DFT results

cubic SrN2O6 (110) covered by CdSb-type ZnAs (010) was studied in r²SCAN+rVV10, where its work of separation equals 0.43 J/m², its shortest distance across equals 2.16 Å and its interface dipole equals 0.45 eV. monoclinic Sb2AsS2 (20-1) covered by fcc Pb (100) was studied in r²SCAN+rVV10 (remark: this method failed a lab check: work of separation), where its work of separation equals 0.514 J/m². Within r²SCAN+rVV10, tetragonal InGaP2 (100) [zincblende (110)] covered by bcc Nb (110) (remark: this method failed a lab check: work of separation) is found to have a work of separation of 2.86 J/m². Within r²SCAN+rVV10, cubic CoSi2 (111) covered by cubic YH2 (111) is found to have a work of separation of 2.87 J/m², a shortest distance across of 2.95 Å and a contact potential of -2.38 eV. Within r²SCAN+rVV10, zircon-type GdVO4 (100) covered by GaSe (0001) [P63/mmc] is found to have a work of separation of 0.33 J/m², a shortest distance across of 3.01 Å and an interface dipole of -0.24 eV. Within r²SCAN+rVV10, cubic PbS (100) covered by half-Heusler YPtSb (100) is found to have a work of separation of 0.867 J/m² and a shortest distance across of 2.47 Å. Within r²SCAN+rVV10, monoclinic ZrSe3 (001) covered by δ-Ni2Si (101) (remark: this method failed a lab check: work of separation) is found to have a work of separation of 1.18 J/m². Within r²SCAN+rVV10, perovskite YScO3 (100) covered by fcc Al (110), lattice match 2 (remark: this method failed a lab check: work of separation) is found to have a work of separation of 1.62 J/m². Within r²SCAN+rVV10, zinc-blende AlSb (110) covered by fcc Ni (110) (remark: this method failed a lab check: work of separation) is found to have a work of separation of 3.06 J/m². R-3m PtCoO2(01-12) on F-43m BN(110) was studied in r²SCAN+rVV10 (remark: this method failed a lab check: work of separation), where its work of separation equals 0.95 J/m². Fm-3m Pb(110) on Pnna BiTaO4(010) was studied in r²SCAN+rVV10 (remark: this method failed a lab check: work of separation), where its work of separation equals 0.554 J/m². hexagonal InGaO3 (10-12) covered by rock-salt CdO (100) was studied in r²SCAN+rVV10, where its work of separation equals 1.51 J/m², its shortest distance across equals 2.13 Å and its interface dipole equals -2.73 eV.